Computed values

At the r²SCAN level, AuMoTi2 (space group P4/mmm) shows a volume of the unit cell (4 atoms) of 64.96 Å³.

At the PBE level, YF3 (yttrium trifluoride) (space group Pm-3m) shows a volume of the unit cell (Z = 1) of 83.86 Å³.

According to SevenNet-l3i5 (machine-learned potential), Sn2Hf2S7Se (space group Cm) has a volume of the unit cell of 586.8 Å³ and a number of formula units Z of 2.

At the r²SCAN level, IrRu (space group P-6m2) shows a volume of the unit cell (2 atoms) of 27.70 Å³.